{"formula": "FeB-type zirconium monosilicide", "xc": "MACE-MPA-0 (machine-learned potential)", "conventional cell volume (8 atoms) [Å³]": 140.8}
{"formula": "gallium(I) sulfide", "sg": "P-3m1", "xc": "HSE06+D3", "conventional cell volume (3 atoms) [Å³]": 53.22, "volume per atom [Å³]": 17.74}